DFT results

Q: What does r2SCAN+rVV10 give for C3H7O8Yb (P-1)?
A: The electrons per atom (filled shells, Yb 5d) is 1.1, the band centre from the valence band top (filled shells, Yb 5d) is -3.81 eV, the electrons per atom (filled shells, Yb 4f) is 13, the band centre from the valence band top (filled shells, Yb 4f) is -1.19 eV, the electrons per atom (filled shells, H 1s) is 0.6 and the band centre from the valence band top (filled shells, H 1s) is -6.13 eV.